With r2SCAN+rVV10, we obtain for LaZrSb [P4/nmm] an energy above the convex hull of 34 meV/atom, a cohesive energy per atom of 5.31 eV/atom, an electronic density of states at the Fermi level N(E_F) of 0.54 per eV per atom, a bare Sommerfeld coefficient of 3.81 mJ/(mol K²), a ρ of 6.94 g/cm3 and a heat of formation with spin-orbit effects included of -0.980 eV/atom. With r2SCAN+rVV10, we obtain for RuBr3 [P63/mcm] an energy above the convex hull of 0.0 meV/atom, a cohesive energy per atom of 3.19 eV/atom, an electronic density of states at the Fermi level N(E_F) of 0.67 per eV per atom, a bare Sommerfeld coefficient of 6.28 mJ/(mol K²) and a ρ of 5.43 g/cm3. Measurements on it find a density of 5.3 g/cm³ (hexagonal). With r²SCAN, we obtain for Y2CuAu4Al3 [P-4m2] an energy above the convex hull of 70 meV/atom, a cohesive energy per atom of 4.32 eV/atom, an electronic density of states at the Fermi level N(E_F) of 0.53 per eV per atom, a bare Sommerfeld coefficient of 12.5 mJ/(mol K²), a ρ of 9.58 g/cm3 and a heat of formation with spin-orbit effects included of -0.697 eV/atom. Calculations on BaCaZn₁₇ [R3m] with r²SCAN yield an energy above the convex hull of 63 meV/atom, a cohesive energy per atom of 1.70 eV/atom, an electronic density of states at the Fermi level N(E_F) of 0.33 per eV per atom, a bare Sommerfeld coefficient of 14.8 mJ/(mol K²) and a ρ of 6.77 g/cm3. With PBEsol, we obtain for Ru₃TiAl₂ [P3̄m1] an average linear thermal expansion coefficient at 300 K of 7.205 ppm/°C, a Grüneisen constant γ at 300 K of 1.752, a constant-pressure heat capacity at 300 K of 137.88 J/(mol K) and a standard entropy at 298.15 K of 154.26 J/(mol K). With r²SCAN, we obtain for Y₂CoNiGa₄ [Amm2] an energy above the convex hull of 43 meV/atom, a cohesive energy per atom of 4.22 eV/atom, an electronic density of states at the Fermi level N(E_F) of 0.53 per eV per atom, a bare Sommerfeld coefficient of 10.00 mJ/(mol K²) and a ρ of 6.94 g/cm3. Calculations on La₄Co₃Ge₈ [Pmm2] with r²SCAN yield an energy above the convex hull of 26 meV/atom, a cohesive energy per atom of 4.72 eV/atom, an electronic density of states at the Fermi level N(E_F) of 0.49 per eV per atom, a bare Sommerfeld coefficient of 17.4 mJ/(mol K²) and a ρ of 7.10 g/cm3. Calculations on cubic La₂O₃ with r²SCAN yield a S_vib at 50 K of 9.5 J/(mol K), a S_vib at 100 K of 35.0 J/(mol K), a S_vib at 200 K of 86.5 J/(mol K), a S_vib at 298 K of 127.0 J/(mol K), a S_vib at 600 K of 207.5 J/(mol K) and a S_vib at 1000 K of 270.0 J/(mol K). When La2O3 (P-3m1) is measured, the standard entropy is 128.03 J/(mol K) (298 K).